First-principles data

MoIrRh3Ni3 (space group P-4m2)
functional: DFT (PBEsol)
volume: 13 Å³ per atom

tetragonal TmMn2Ge2 (space group I4/mmm, tetragonal)
functional: r2SCAN meta-GGA
elastic constant (C11): 151 GPa
elastic constant (C12): 54.6 GPa
elastic constant (C13): 52.4 GPa
elastic constant (C33): 163 GPa
elastic constant (C44): 45.4 GPa
elastic constant (C66): 47.0 GPa

tetragonal CaAl2Se4 (space group I-4, tetragonal)
functional: r²SCAN+rVV10
density: 3.76 g/cm³
energy above competing phases: 50 meV/atom
cohesive energy: 4.28 eV/atom

MgCdB4 (space group Pmmm)
functional: r2SCAN meta-GGA
lattice constant a: 3.114 Å
lattice constant b: 3.695 Å
lattice constant c: 5.386 Å
density: 4.821 g/cm³
mean distance to the nearest neighbour: 2.046 Å

rhombohedral Sn2SbAs (space group R3m, rhombohedral)
functional: r²SCAN+rVV10
mean Bader basin volume (Sn): 23.9 Å³
mean Bader basin volume (Sb): 31.0 Å³
mean Bader basin volume (As): 25.7 Å³

MoIrZn (space group P4mm)
functional: r2SCAN meta-GGA
resistivity times mean free path along worst axis: 31.1 ×10⁻¹⁶ Ω m²

Pmmn Cu3Ge(100) deposited on P-4m2 AlInP2(100) [zincblende (110)]
functional: r²SCAN+rVV10
shortest distance across: 2.33 Å
interface dipole: 0.257 eV

wurtzite zinc monoxide (space group P63mc, hexagonal), complex of N at the O position and N at the O position (N_O–N_O)
functional: PBE0
remark: the host may rearrange around N_O–N_O(+3)
transition level above valence band (+3/+2): 1.17 eV

orthorhombic YMgInTe3 (space group Cmcm, orthorhombic)
functional: r²SCAN+rVV10
hole mass (along a): 0.40 m_e
hole mass (along b): 0.59 m_e
hole mass (along c): 1.4 m_e

orthorhombic Cs4Zn3F10 (space group Cmce, orthorhombic), (001) surface plane, terminated by a half-occupied layer of F over Zn
functional: r2SCAN meta-GGA
filled surface states above valence top: 0.21 eV
tensile surface stress averaged over directions: 0.0 N/m

tetragonal Y3LuCo4C4 (space group I-42m, tetragonal)
functional: HSE06 hybrid DFT
calculated band gap: 0.0 eV

TmMo6S8 (space group R-3), S 2p core level, reference: 2H-TaS2, in space group 194
functional: r2SCAN meta-GGA
binding energy from the Fermi level: 161.51 eV
binding energy shift: 0.70 eV
initial state part of the shift: 0.60 eV
screening part of the shift: 0.10 eV

Gd2CrMo2O12 (space group Pba2)
functional: r2SCAN meta-GGA
remark: the magnetic order is undecided
net magnetic moment: 0.0 μB per atom

orthorhombic Rb2Pt3S4 (space group Fmmm, orthorhombic), temperature: 300 K
functional: r²SCAN+rVV10
lattice thermal conductivity: 2.5 W/(m K)
isotopically pure lattice thermal conductivity: 2.5 W/(m K)
lattice thermal conductivity in 100 nm grains: 2.0 W/(m K)
lattice thermal diffusivity: 1.6 mm²/s
isochoric heat capacity: 1.57 MJ/(m³ K)
heat capacity weighted anharmonic linewidth percent of frequency: 1.5

1T-SnSe2 (space group P-3m1)
functional: r²SCAN + SOC
r2SCAN gap with the coupling: 0.86 eV
lab value: band gap 1.0 eV (CdI2 type (C6), indirect)

P-4m2 AlInP2(100) [zincblende (110)] deposited on R-3m Ba3Nb2O8(01-15)
functional: r²SCAN+rVV10 with HSE06 band edges
valence offset (film less substrate): 2.94 eV
conduction offset (film less substrate): -1.06 eV